Computed values

| compound | symmetry | case | theory | remark | result |
|---|---|---|---|---|---|
| DyPoBr | Pmmn | - | r2SCAN+rVV10 | - | average electron effective mass 0.75 mₑ |
| C₇H₆K₃N₃O₄PbS₃ | P2₁/m | - | r2SCAN+rVV10 | - | calculated band gap Eg 4.03 eV |
| tetragonal MnAl(001) on an orthorhombic PtGeSe(010) substrate | - | - | r2SCAN+rVV10 | this method failed a lab check: work of separation | interface separation energy 2.38 J m-2 |
| InGa2AlSb4 | Amm2 | - | DD-r2SCANH | - | calculated Eg^dir 0.714 eV |
| Pb3Zn2HgTe6 | C2/m | on the lattice of Pb3Sn2HgTe6 | PBEsol | - | density of electronic states g(E) within roughly 0.4 eV on either side of the Fermi level 0.266 states/eV per atom |
| Mg₂Pd₅Te | Pbam | - | r2SCAN | - | formation energy from the elements -0.56 eV per atom |
| K₃LiPb₂Sn₂ | Cmcm | - | r2SCAN | - | K 3p PDOS per atom integrated over occupied states 6.0; K 3p-band center vs. VBM (occupied states) -15.49 eV; Pb 6s PDOS per atom integrated over occupied states 1.7; Pb 6s-band center vs. VBM (occupied states) -8.21 eV; Pb 6p PDOS per atom integrated over occupied states 2.9; Pb 6p-band center vs. VBM (occupied states) -1.73 eV |
| RhAsS | Pca2₁ | - | r2SCAN | - | maximum e33 over all directions 0.16 C m⁻²; maximum longitudinal piezoelectric strain coefficient 0.9 pC/N; maximum shear piezoelectric coefficient d 1.9 pC/N; magnitude of the piezoelectric charge constant under hydrostatic pressure 0.1 pC/N; maximum longitudinal piezoelectric voltage coefficient 5.2 mV m/N; maximum k_t² 0.1 % |
| C₁₂H₃₂Au₂Cl₈N₂O₆ | P-1 | - | r2SCAN+rVV10 | - | main component Vzz of the EFG tensor at N -2.43 ×10²¹ V/m²; EFG asymmetry parameter η at the N site 0.76; unsigned quadrupole coupling constant (QCC) of N 1.20 MHz; highest pure quadrupole resonance frequency of nitrogen 1.13 MHz |
| La₂Pt₃CuP₄ | P-4m2 | - | r2SCAN | - | 400–700 nm absorption cross section per volume of a sphere in water in the small-particle limit 14 μm²/μm³; 700–1350 nm absorption cross section per volume of a sphere in water in the small-particle limit 7.5 μm²/μm³ |
| RaAg2SiS4 | I222 | - | r2SCAN | - | mean atomic volume 24.1 A^3/atom |
| SnHg₄Se₄Te | R3m | - | r2SCAN+rVV10 | - | formation energy from the elements -0.20 eV per atom |